Computed values

Cu2PS4 [I-42m], +2.4% biaxial strain in the (001) plane, other dimensions held
functional: SevenNet-l3i5 (machine-learned potential)
energy relative to the unstrained structure: 5.582 meV per atom
mean in-plane stress σ_∥ (positive = tensile): 1.844 GPa

chalcopyrite CuBSe₂ [I-42d, #122], hole carriers
functional: HSE06 with spin–orbit coupling
peak thermoelectric power factor per relaxation time at 300 K for a thermopower magnitude of 100 μV/K or more: 4.4 ×10¹⁰ W/(m K² s)